bcc In; DFT-LDA; volume of the unit cell 50.52 Å³; number of atoms in the cell 2
trigonal GaIn3TeSe3 (P3m1, No. 156); PBE+D3(BJ); volume of the unit cell 470.3 Å³; number of atoms in the cell 16; volume per atom 29.39 Å³
PbBi2TiO6 (R3); GGA-PBEsol; volume of the unit cell (hexagonal axes) 447.3 Å³; number of atoms in the cell 30
tetragonal Hf4Zn4Hg2Ba7O21 (I-4m2, No. 119); r²SCAN; volume of the unit cell (Z = 2) 1188 Å³; volume per atom 15.63 Å³
orthorhombic Ag2TbGdSe4 (Cmm2, No. 35); r²SCAN; volume of the unit cell (16 atoms) 398.9 Å³; volume per atom 24.93 Å³
CuAu6Ga2 (P-62m); r²SCAN; volume of the unit cell 148.2 Å³; number of atoms in the cell 9
HgGaCl4 (P-1); rev-vdW-DF2; volume of the unit cell (Z = 2) 323.0 Å³
tetragonal Zn2AgPt (P4/mmm, No. 123); r²SCAN; volume of the unit cell (4 atoms) 59.60 Å³
triclinic RhPd2Se4 (P-1, No. 2); r²SCAN; volume of the unit cell (Z = 1) 136.2 Å³
CaBaZr2O6 (P4mm); rigid-ion Morse (force field) (remark: doubtful); volume of the unit cell (10 atoms) 143.9 Å³
Cs2K2Cd4As3P (Cm); PET-MAD-S 1.6 (machine-learned potential); volume of the unit cell (24 atoms) 764.0 Å³; volume per atom 31.83 Å³
orthorhombic AlMg3Sb2P (C2221, No. 20); r²SCAN+rVV10; volume of the unit cell 735.6 Å³; number of formula units Z 4
tetragonal CuW25Si49 (I4mm, No. 107); r²SCAN; volume of the unit cell (150 atoms) 2013 Å³; volume per atom 13.42 Å³
orthorhombic Cd2STe (Pmn21, No. 31); WC; volume of the unit cell 231.2 Å³; number of formula units Z 2; volume per atom 28.90 Å³
cubic C (Fd-3m, No. 227); SCAN; volume of the unit cell 44.81 Å³; number of atoms in the cell 8; volume per atom 5.601 Å³
hexagonal Cr2Rb3Br9 (P63/mmc, No. 194); r²SCAN+U+rVV10; volume of the unit cell (28 atoms) 851.2 Å³
orthorhombic RbOCN (Ima2, No. 46); r²SCAN; volume of the unit cell 290.6 Å³; number of atoms in the cell 16
tetragonal AlGaCu2Ni2Zr2 (P-4m2, No. 115); r²SCAN; volume of the unit cell 115.0 Å³; number of atoms in the cell 8
SrFe4As12 (Im-3); r²SCAN; volume of the unit cell (34 atoms) 580.7 Å³
tetragonal MoPbO2S (P4/mmm, No. 123); MACE-MPA-0 (machine-learned potential); volume of the unit cell (5 atoms) 86.95 Å³; volume per atom 17.39 Å³
GaCrO3 (R3c); r²SCAN+U+rVV10; volume of the unit cell (hexagonal axes) 289.8 Å³; number of atoms in the cell 30
orthorhombic In2O3 (Pbcn, No. 60); r²SCAN+D3(BJ)+SOC; volume of the unit cell 244.8 Å³; number of atoms in the cell 20
trigonal Ge2In2Te5 (P-3m1, No. 164); rVV10; volume of the unit cell (Z = 1) 279.1 Å³; volume per atom 31.01 Å³
tetragonal RuHf2Ta2 (I4/mmm, No. 139); BLYP; volume of the unit cell (10 atoms) 195.7 Å³; volume per atom 19.57 Å³